Computed values

r²SCAN+rVV10 gives melt-quenched amorphous SiB0.857C (ρ = 2.308 g/cm³) (remark: a learned potential made the glass) a constant-volume specific heat (harmonic approximation, 100 K) of 0.199 J/g·K, a constant-volume specific heat (harmonic approximation, 150 K) of 0.390 J/g·K, a constant-volume specific heat (harmonic approximation, 200 K) of 0.569 J/g·K, a constant-volume specific heat (harmonic approximation, 250 K) of 0.724 J/g·K, a constant-volume specific heat (harmonic approximation, 300 K) of 0.850 J/g·K and a constant-volume specific heat (harmonic approximation, 400 K) of 1.03 J/g·K.

r²SCAN+rVV10 gives melt-quenched amorphous SiAlCaON (25.8 at.% Si, 9.9 at.% Al, 7.3 at.% Ca, 23.4 at.% O and 33.6 at.% N) (remark: a learned potential made the glass) a constant-volume specific heat (harmonic approximation, 500 K) of 0.941 J/g·K and a constant-volume specific heat (harmonic approximation, 600 K) of 1.00 J/g·K.

r²SCAN+rVV10 predicts that melt-quenched amorphous zirconium silicon strontium oxide (Zr0.6Si0.27Sr0.13O1.87) (remark: a learned potential made the glass) has a constant-volume specific heat (harmonic approximation, 100 K) of 0.199 J/g·K, a constant-volume specific heat (harmonic approximation, 150 K) of 0.305 J/g·K, a constant-volume specific heat (harmonic approximation, 200 K) of 0.387 J/g·K, a constant-volume specific heat (harmonic approximation, 250 K) of 0.450 J/g·K, a constant-volume specific heat (harmonic approximation, 300 K) of 0.497 J/g·K and a constant-volume specific heat (harmonic approximation, 400 K) of 0.561 J/g·K.

r²SCAN+rVV10 gives melt-quenched amorphous silicon strontium aluminum oxide (Si0.52Sr0.35Al0.13O1.585) (remark: a learned potential made the glass) a constant-volume specific heat (harmonic approximation, 500 K) of 0.722 J/g·K and a constant-volume specific heat (harmonic approximation, 600 K) of 0.758 J/g·K.

r²SCAN+rVV10 gives melt-quenched amorphous IGTO (Sn:In:Ga = 45:32:23) (remark: a learned potential made the glass) a constant-volume specific heat (harmonic approximation, 100 K) of 0.165 J/g·K, a constant-volume specific heat (harmonic approximation, 150 K) of 0.244 J/g·K, a constant-volume specific heat (harmonic approximation, 200 K) of 0.306 J/g·K, a constant-volume specific heat (harmonic approximation, 250 K) of 0.353 J/g·K, a constant-volume specific heat (harmonic approximation, 300 K) of 0.387 J/g·K and a constant-volume specific heat (harmonic approximation, 400 K) of 0.430 J/g·K.

r²SCAN gives a-Cu-Y (38 at.% Y, balance Cu) (remark: a learned potential made the glass) a constant-volume specific heat (harmonic approximation, 100 K) of 0.255 J/g·K, a constant-volume specific heat (harmonic approximation, 150 K) of 0.297 J/g·K, a constant-volume specific heat (harmonic approximation, 200 K) of 0.315 J/g·K, a constant-volume specific heat (harmonic approximation, 250 K) of 0.323 J/g·K, a constant-volume specific heat (harmonic approximation, 300 K) of 0.328 J/g·K and a constant-volume specific heat (harmonic approximation, 400 K) of 0.334 J/g·K.

r²SCAN+rVV10 predicts that melt-quenched amorphous silicon aluminum boron oxide (Si0.84Al0.1B0.06O1.92) (remark: a learned potential made the glass) has a constant-volume specific heat (harmonic approximation, 100 K) of 0.266 J/g·K, a constant-volume specific heat (harmonic approximation, 150 K) of 0.419 J/g·K, a constant-volume specific heat (harmonic approximation, 200 K) of 0.547 J/g·K, a constant-volume specific heat (harmonic approximation, 250 K) of 0.655 J/g·K, a constant-volume specific heat (harmonic approximation, 300 K) of 0.747 J/g·K and a constant-volume specific heat (harmonic approximation, 400 K) of 0.887 J/g·K.

r²SCAN+rVV10 gives amorphous Si61Al24Ca15 oxynitride with 16% N (remark: a learned potential made the glass) a constant-volume specific heat (harmonic approximation, 100 K) of 0.253 J/g·K, a constant-volume specific heat (harmonic approximation, 150 K) of 0.407 J/g·K, a constant-volume specific heat (harmonic approximation, 200 K) of 0.537 J/g·K, a constant-volume specific heat (harmonic approximation, 250 K) of 0.645 J/g·K, a constant-volume specific heat (harmonic approximation, 300 K) of 0.735 J/g·K and a constant-volume specific heat (harmonic approximation, 400 K) of 0.867 J/g·K.

r²SCAN+rVV10 gives amorphous Hf90Al5La5 oxide (remark: a learned potential made the glass) a constant-volume specific heat (harmonic approximation, 500 K) of 0.328 J/g·K and a constant-volume specific heat (harmonic approximation, 600 K) of 0.339 J/g·K.

r²SCAN gives amorphous Co68Nb18Fe14 (remark: a learned potential made the glass; some cells are partly ordered) a constant-volume specific heat (harmonic approximation, 500 K) of 0.375 J/g·K and a constant-volume specific heat (harmonic approximation, 600 K) of 0.379 J/g·K.

r²SCAN+rVV10 gives melt-quenched amorphous indium zinc tungsten tin oxide (In0.35Zn0.26W0.2Sn0.19O1.765) (remark: a learned potential made the glass) a constant-volume specific heat (harmonic approximation, 100 K) of 0.167 J/g·K, a constant-volume specific heat (harmonic approximation, 150 K) of 0.240 J/g·K, a constant-volume specific heat (harmonic approximation, 200 K) of 0.295 J/g·K, a constant-volume specific heat (harmonic approximation, 250 K) of 0.335 J/g·K, a constant-volume specific heat (harmonic approximation, 300 K) of 0.365 J/g·K and a constant-volume specific heat (harmonic approximation, 400 K) of 0.404 J/g·K.

r²SCAN+rVV10 predicts that amorphous Si73H27 at 2.068 g/cm³ (remark: a learned potential made the glass) has a constant-volume specific heat (harmonic approximation, 100 K) of 0.318 J/g·K, a constant-volume specific heat (harmonic approximation, 150 K) of 0.493 J/g·K, a constant-volume specific heat (harmonic approximation, 200 K) of 0.637 J/g·K, a constant-volume specific heat (harmonic approximation, 250 K) of 0.744 J/g·K, a constant-volume specific heat (harmonic approximation, 300 K) of 0.822 J/g·K and a constant-volume specific heat (harmonic approximation, 400 K) of 0.922 J/g·K.

r²SCAN predicts that amorphous Fe66B26Ga8 (remark: a learned potential made the glass) has a constant-volume specific heat (harmonic approximation, 100 K) of 0.229 J/g·K, a constant-volume specific heat (harmonic approximation, 150 K) of 0.330 J/g·K, a constant-volume specific heat (harmonic approximation, 200 K) of 0.394 J/g·K, a constant-volume specific heat (harmonic approximation, 250 K) of 0.436 J/g·K, a constant-volume specific heat (harmonic approximation, 300 K) of 0.464 J/g·K and a constant-volume specific heat (harmonic approximation, 400 K) of 0.497 J/g·K.

r²SCAN+rVV10 predicts that melt-quenched amorphous silicon phosphorus boron oxide (Si0.69P0.16B0.15O2.005) (remark: a learned potential made the glass; the cells have voids) has a constant-volume specific heat (harmonic approximation, 500 K) of 0.990 J/g·K and a constant-volume specific heat (harmonic approximation, 600 K) of 1.06 J/g·K.

r²SCAN+rVV10 predicts that melt-quenched amorphous silicon boron oxide (Si0.59B0.41O1.795) (remark: a learned potential made the glass; the cells have voids) has a constant-volume specific heat (harmonic approximation, 100 K) of 0.291 J/g·K, a constant-volume specific heat (harmonic approximation, 150 K) of 0.439 J/g·K, a constant-volume specific heat (harmonic approximation, 200 K) of 0.569 J/g·K, a constant-volume specific heat (harmonic approximation, 250 K) of 0.682 J/g·K, a constant-volume specific heat (harmonic approximation, 300 K) of 0.780 J/g·K and a constant-volume specific heat (harmonic approximation, 400 K) of 0.936 J/g·K.

r²SCAN+rVV10 gives amorphous Hf83Ta17 oxide (remark: a learned potential made the glass) a constant-volume specific heat (harmonic approximation, 100 K) of 0.116 J/g·K, a constant-volume specific heat (harmonic approximation, 150 K) of 0.171 J/g·K, a constant-volume specific heat (harmonic approximation, 200 K) of 0.215 J/g·K, a constant-volume specific heat (harmonic approximation, 250 K) of 0.248 J/g·K, a constant-volume specific heat (harmonic approximation, 300 K) of 0.273 J/g·K and a constant-volume specific heat (harmonic approximation, 400 K) of 0.305 J/g·K.